Computed values

compound	space group	method	remark	result
SnSe2	I-42d	DFT-LDA	doubtful: it relaxed to a cell whose proportions differ from the given one's by over 8%	unit cell volume 340.0 Å³; number of atoms in the cell 12
Rb$_2$PdCr$_9$S$_{16}$	P1, No. 1	r2SCAN meta-GGA	-	unit cell volume (Z = 1) 531.4 Å³
ZrTi$_3$Si$_2$Ge$_2$	Pm, No. 6	r2SCAN meta-GGA	-	unit cell volume 129.0 Å³; number of formula units Z 1
BaBi$_2$Te$_2$O$_{12}$	P$\bar{3}$, No. 147	r2SCAN+rVV10	-	unit cell volume (Z = 1) 262.6 Å³
PbGe$_9$	I$\bar{4}$m2, No. 119	GFN1-xTB (tight binding)	-	unit cell volume (20 atoms) 516.3 Å³
Li$_3$AlGa$_2$O$_6$	P$\bar{3}$1m, No. 162	MACE-MPA-0 (machine-learned potential)	-	unit cell volume 108.8 Å³; number of atoms in the cell 12; volume per atom 9.069 Å³
V8Mn2Co	C2/m	r2SCAN meta-GGA	-	unit cell volume (Z = 2) 271.0 Å³
Ag$_5$In	P$\bar{6}$2m, No. 189	r2SCAN+rVV10	-	unit cell volume 105.5 Å³; number of formula units Z 1; volume per atom 17.58 Å³
monoclinic ZnWO$_4$	-	rVV10	-	unit cell volume 136.8 Å³; number of formula units Z 2; volume per atom 11.40 Å³
TiCoSn	Pnma, No. 62	SevenNet-l3i5 (machine-learned potential)	-	unit cell volume (12 atoms) 201.3 Å³
K$_2$Nb$_4$WO$_9$	P4mm, No. 99	r2SCAN meta-GGA	-	unit cell volume 203.4 Å³; number of formula units Z 1
SrEuPd$_4$Sn$_4$	P4mm, No. 99	DFT (PBEsol)	-	unit cell volume (Z = 1) 223.7 Å³; volume per atom 22.37 Å³
Cd3BN3	P4/mmm	DFT (PBEsol)	-	unit cell volume (7 atoms) 93.08 Å³; volume per atom 13.30 Å³
Hg$_3$STe$_2$	P6$_3$mc, No. 186	DFT (PBEsol)	-	unit cell volume 376.5 Å³; number of atoms in the cell 12
W$_4$S$_5$Se$_3$	P3m1, No. 156	GFN1-xTB (tight binding)	-	unit cell volume (12 atoms) 212.0 Å³; volume per atom 17.67 Å³
NaLiZnS$_2$	P3m1, No. 156	r2SCAN meta-GGA	-	unit cell volume 90.95 Å³; number of atoms in the cell 5; volume per atom 18.19 Å³
Ga$_4$GeSb$_2$Se	I$\bar{4}$2m, No. 121	r2SCAN+rVV10	-	unit cell volume (16 atoms) 415.7 Å³
cubic AlN	F$\bar{4}$3m, No. 216	r2SCAN meta-GGA	-	unit cell volume 83.32 Å³; number of atoms in the cell 8; volume per atom 10.41 Å³
MoSiC$_2$	P$\bar{4}$m2, No. 115	r2SCAN meta-GGA	-	unit cell volume 92.99 Å³; number of formula units Z 2; volume per atom 11.62 Å³
Mo$_3$Pt$_5$	P4/mmm, No. 123	BEEF-vdW	-	unit cell volume (Z = 1) 125.4 Å³; volume per atom 15.67 Å³
CdMgCl4	I-4	MACE-MPA-0 (machine-learned potential)	doubtful: it relaxed to a cell whose proportions differ from the given one's by over 8%	unit cell volume 416.0 Å³; number of formula units Z 2
Y$_{24}$FeSi$_7$	Pm, No. 6	r2SCAN meta-GGA	-	unit cell volume (Z = 1) 897.0 Å³
FeAlO$_4$	I4$_1$md, No. 109	DFT (PBEsol)	not the ground state	unit cell volume 214.0 Å³; number of atoms in the cell 24
Ge$_7$C	P3m1, No. 156	DFT (PBEsol)	-	unit cell volume 161.1 Å³; number of atoms in the cell 8